- C10H8N6 (P21): rVV10 unit-cell volume 483.1 Å³, number of formula units Z 2
- MoSSe (Cm, No. 8): rVV10 unit-cell volume (12 atoms) 238.8 Å³, volume per atom 19.90 Å³
- CaSiO$_{3}$ (monocalcium silicate) (R$\bar{3}$c, No. 167): PBEsol unit-cell volume (hexagonal axes, Z = 6) 277.8 Å³, volume per atom 9.260 Å³
- Re$_{4}$La$_{2}$BaO$_{12}$ (Pm, No. 6): HSE06 unit-cell volume 247.4 Å³, number of formula units Z 1
- Al$_{5}$Co$_{3}$PtIr (P4mm, No. 99): r2SCAN unit-cell volume 123.7 Å³, number of formula units Z 1
- Tl3PrSm2Se6 (C2/m): r2SCAN+rVV10 unit-cell volume 720.0 Å³, number of formula units Z 2
- cubic Laves phase Os$_{2}$La: r2SCAN unit-cell volume 460.9 Å³, number of formula units Z 8
- AlZnCu (P$\bar{6}$2m, No. 189): PBE unit-cell volume (9 atoms) 128.2 Å³
- MgCaGe (Pnma, No. 62): LDA unit-cell volume (Z = 4) 262.7 Å³
- Ag$_{2}$ClBr (Imma, No. 74): PBE unit-cell volume 752.1 Å³, number of formula units Z 8
- ZnSn$_{2}$PbSe$_{3}$S (Cm, No. 8): HSE06 unit-cell volume (Z = 2) 451.4 Å³, volume per atom 28.21 Å³
- SrCaMgAs2 (Cmc21): mBEEF unit-cell volume 540.5 Å³, number of atoms in the cell 20
- ScTlK$_{2}$Cl$_{6}$ (P4/mmm, No. 123): r2SCAN unit-cell volume 331.5 Å³, number of formula units Z 1, volume per atom 33.15 Å³
- Ga$_{2}$Se$_{2}$Te (I4$_{1}$md, No. 109): AM05 unit-cell volume 580.7 Å³, number of atoms in the cell 20
- In$_{3}$YN$_{4}$ (P$\bar{4}$3m, No. 215): PBEsol unit-cell volume (Z = 1) 128.5 Å³
- AuNa2Ag (I-4m2): r2SCAN unit-cell volume 160.9 Å³, number of formula units Z 2, volume per atom 20.11 Å³
- COS (carbonyl sulphide) (R3m, No. 160): r2SCAN+rVV10 unit-cell volume (hexagonal axes) 182.4 Å³, number of atoms in the cell 9
- Mo$_{6}$Ni$_{5}$Nb (Immm, No. 71): r2SCAN unit-cell volume 330.2 Å³, number of atoms in the cell 24
- Sn$_{2}$CuAu (R$\bar{3}$, No. 148): PET-MAD-S 1.6 (machine-learned potential) unit-cell volume (hexagonal axes) 751.6 Å³, number of atoms in the cell 36
- SbS$_{2}$ (C2/m, No. 12): r2SCAN+rVV10 unit-cell volume 284.4 Å³, number of formula units Z 4
- SnSc$_{2}$O$_{5}$ (Amm2, No. 38): r2SCAN unit-cell volume (32 atoms) 426.2 Å³, volume per atom 13.32 Å³
- AsH (Cm, No. 8): HSE06+D3(BJ) unit-cell volume (Z = 4) 119.8 Å³, volume per atom 14.98 Å³
- In$_{3}$P$_{2}$As (P3m1, No. 156): PBE unit-cell volume 166.4 Å³, number of formula units Z 1
- ScInF6 (scandium indium fluoride) (No. 163): PBE unit-cell volume (16 atoms) 243.4 Å³